Calculated properties

r2SCAN meta-GGA predicts that the gold arsenide AuAs2 (Pnnm) has a plasma frequency ωp of 5.38 eV, a root-mean-square Fermi velocity of 7.45 ×10⁵ m/s, a resistivity–mean free path product (ρλ) of 13.4 ×10⁻¹⁶ Ω m², a smallest principal plasma frequency of 4.94 eV, a Drude plasma energy (maximum over directions) of 5.78 eV and a ρλ product along the best axis of 11.7 ×10⁻¹⁶ Ω m².

the study of a defect (r2SCAN, against HSE06's band edges) gives the O vacancy (V_{O}) in orthorhombic strontium stannate (Pnma) a defect formation energy at mid-gap under the most favorable growth conditions of -0.19 eV.

r2SCAN meta-GGA predicts that LaFe2GeP (I4mm) has an elastic stiffness constant C11 of 193 GPa, an elastic stiffness constant C12 of 50.9 GPa, an elastic stiffness constant C13 of 68.9 GPa, an elastic stiffness constant C33 of 86.9 GPa, an elastic stiffness constant C44 of 77.0 GPa and an elastic stiffness constant C66 of 70.5 GPa.

r2SCAN meta-GGA predicts that SrGe(PO4)2 (C2/c) (at a temperature of 600 K) has a heat-carrier mean free path (median) of 5.6 nm, a median speed of heat-carrying phonons of 3.0 km s⁻¹ and a median lifetime of heat-carrying phonons of 2.0 ps.

HSE06 hybrid DFT gives BaGeAs2O8 (C2/m) (-0.5% biaxial strain parallel to (001)) (remark: without LO-TO splitting) a top zone-centre optical mode of 965 1/cm.

r2SCAN meta-GGA gives the calcium manganese cobalt germanide CaMnCoGe2 (I-4m2) a CIE L* of 74, a CIELAB a* of -1, a b* value of 3 and a C*ab of 3.

HSE06 + SOC gives electron transport in rhenium gallium silicide ReGaSi (P4/nmm) a highest power factor normalised by the relaxation time at 300 K of 15 ×10¹⁰ W/(m K² s), a highest power factor normalised by the relaxation time at 600 K of 46 ×10¹⁰ W/(m K² s) and a highest power factor normalised by the relaxation time at 900 K of 79 ×10¹⁰ W/(m K² s).

r2SCAN+rVV10 predicts that KNdGeS4 (P2_1) has a mean vibrational wavenumber of the K sublattice of 98 1/cm, a mean vibrational wavenumber of the Nd sublattice of 106 1/cm, a mean vibrational wavenumber of the Ge sublattice of 216 1/cm and a mean vibrational wavenumber of the S sublattice of 233 1/cm.

r2SCAN meta-GGA gives CePdPb (P-62m) a plasma frequency ωp of 2.16 eV, a root-mean-square Fermi velocity of 3.39 ×10⁵ m/s, a resistivity–mean free path product (ρλ) of 38.1 ×10⁻¹⁶ Ω m², a smallest principal plasma frequency of 1.81 eV, a Drude plasma energy (maximum over directions) of 2.73 eV and a ρλ product along the best axis of 22.9 ×10⁻¹⁶ Ω m².

r2SCAN meta-GGA gives intermetallic Y3Ru2Ga (P4/mmm) an interband imaginary permittivity ε″ at 0.5 eV of 19, an interband imaginary permittivity ε″ at 0.75 eV of 14, an interband imaginary permittivity ε″ at 1 eV of 12, an interband imaginary permittivity ε″ at 1.25 eV of 23, an interband imaginary permittivity ε″ at 1.5 eV of 21 and an interband imaginary permittivity ε″ at 2 eV of 14.

r2SCAN meta-GGA gives La2Au3Al (Fmmm) a ρλ figure of merit along the worst transport axis of 18.0 ×10⁻¹⁶ Ω m².

r2SCAN meta-GGA gives Cu7Ag (P-6m2) a D(E) averaged from about 0.2 eV below to about 0.2 eV above EF of 0.328 states/eV per atom.

PET-OMAD-S (machine-learned potential) predicts that Ga3Al3SbP2As3 (Cm) has a mean atomic volume of 22.7 Å3/atom.

SevenNet-l3i5 (machine-learned potential) predicts that Cu2ZnAlGa (Fmm2) has a bulk modulus B of 97 GPa.

r2SCAN+rVV10 gives niobium-germanium(111) grown on iridium(111) a work of separation (WoS) of 4.80 J/m^2, a d_min (film–substrate) of 2.55 Å and a Φ(Nb3Ge) − Φ(Ir) of -1.96 eV.

r2SCAN meta-GGA gives the Cd(IO3)F(110) surface (P2_12_12_1) a surface electron affinity (semilocal DFT) of 2.99 eV and a depth of the valence band maximum below the vacuum level in semilocal DFT of 7.43 eV.